PBEsol+DMFT gives HfTaV$_2$C$_4$ (Cmmm) a Sommerfeld coefficient γ of 12.520 mJ/(mol K²). PBEsol+DMFT gives PtPdNiGa (Pmmm) a Sommerfeld coefficient γ of 21.420 mJ/(mol K²). PBEsol+DMFT predicts that the (111) surface of Ti3Sb (Pm-3m) (11.8 Å film) has a Sommerfeld coefficient γ of 17.540 mJ/(mol K²). PBEsol+DMFT predicts that WNb$_2$S$_4$Se$_2$ (P$\bar{6}$m2) has a Sommerfeld coefficient γ of 16.560 mJ/(mol K²). PBEsol+DMFT predicts that PdNi$_5$ (C2/m) has a Sommerfeld coefficient γ of 143.64 mJ/(mol K²). PBEsol+DMFT predicts that a (100) slab of HfCo$_4$As$_2$ (P4$_2$/mnm) (t$_{film}$ = 3.5 Å) has a Sommerfeld coefficient γ of 121.31 mJ/(mol K²). PBEsol+DMFT gives Mn$_2$RuGaN (P4/mmm) a Sommerfeld coefficient γ of 75.40 mJ/(mol K²). PBEsol+DMFT predicts that Co$_6$N (P$\bar{3}$1m) has a Sommerfeld coefficient γ of 125.16 mJ/(mol K²). PBEsol+DMFT gives NbTa$_2$Ge$_2$Si$_4$ (Fmm2) a Sommerfeld coefficient γ of 6.066 mJ/(mol K²). PBEsol+DMFT gives V$_3$HfCN$_3$ (I4mm) (constrained to the Ti$_3$HfCN$_3$ lattice) a Sommerfeld coefficient γ of 35.952 mJ/(mol K²). PBEsol+DMFT gives SiCoGe (Pnma) (-1% uniaxial strain along [010]) a Sommerfeld coefficient γ of 4.830 mJ/(mol K²). PBEsol+DMFT predicts that Hf$_2$NbAs (P4/mmm) has a Sommerfeld coefficient γ of 5.564 mJ/(mol K²). PBEsol+DMFT predicts that a (110) slab of Ta$_2$NbWC$_4$ (P4mm) (t$_{film}$ = 4.4 Å) has a Sommerfeld coefficient γ of 7.704 mJ/(mol K²). PBEsol+DMFT predicts that ZrNbMn$_2$ (Fm$\bar{3}$m) has a Sommerfeld coefficient γ of 13.668 mJ/(mol K²). PBEsol+DMFT predicts that MoNi$_9$As$_2$ (P4/mmm) has a Sommerfeld coefficient γ of 53.71 mJ/(mol K²). PBEsol+DMFT gives TiCo2As2 (P-3m1) (+0.5% uniaxial strain along [1-100]) a Sommerfeld coefficient γ of 14.370 mJ/(mol K²). PBEsol+DMFT predicts that TaNbCo2Si4 (P-4m2) has a Sommerfeld coefficient γ of 19.280 mJ/(mol K²). PBEsol+DMFT gives Mn$_3$Fe$_3$PtCo (P4mm) (under biaxial strain of -0.75% in the (001) plane) a Sommerfeld coefficient γ of 80.88 mJ/(mol K²). PBEsol+DMFT predicts that Pt$_2$PdNi$_3$ (P3m1) has a Sommerfeld coefficient γ of 78.30 mJ/(mol K²). PBEsol+DMFT gives a (100) slab of LaNi$_2$BiSb (P4/nmm) (t$_{film}$ = 6.8 Å) a Sommerfeld coefficient γ of 11.415 mJ/(mol K²). PBEsol+DMFT gives MnCo (Pmma) a Sommerfeld coefficient γ of 7.390 mJ/(mol K²). PBEsol+DMFT predicts that Be$_5$Fe (F$\bar{4}$3m) (under uniaxial strain of -1.5% in the [001] direction) has a Sommerfeld coefficient γ of 25.566 mJ/(mol K²). PBEsol+DMFT gives Ca2CoNi3 (C2/m) (+3.6% uniaxial strain along [010], other dimensions held) a Sommerfeld coefficient γ of 26.430 mJ/(mol K²). PBEsol+DMFT gives CoPt (P4/nmm) a Sommerfeld coefficient γ of 42.80 mJ/(mol K²). PBEsol+DMFT predicts that Hf2Mn (I4/mmm) (on the lattice of Ta2Mn) has a Sommerfeld coefficient γ of 12.651 mJ/(mol K²). PBEsol+DMFT gives the (11-20) surface of CoCu (R-3m) (5.0 Å film) a Sommerfeld coefficient γ of 39.52 mJ/(mol K²). PBEsol+DMFT gives Nb3ReS6Se2 (Imm2) a Sommerfeld coefficient γ of 14.45 mJ/(mol K²). PBEsol+DMFT gives NbW$_2$S$_2$Se$_4$ (P3m1) a Sommerfeld coefficient γ of 7.785 mJ/(mol K²). PBEsol+DMFT gives Ta$_2$Nb$_2$VN$_5$ (P$\bar{6}$m2) a Sommerfeld coefficient γ of 1.31 mJ/(mol K²). PBEsol+DMFT gives Co$_3$Pt (I4/mmm) a Sommerfeld coefficient γ of 58.48 mJ/(mol K²). PBEsol+DMFT predicts that Sc$_5$MoN$_6$ (C2/m) has a Sommerfeld coefficient γ of 24.95 mJ/(mol K²). PBEsol+DMFT predicts that cobalt monogermanide (CoGe) (Pnma) has a Sommerfeld coefficient γ of 5.412 mJ/(mol K²).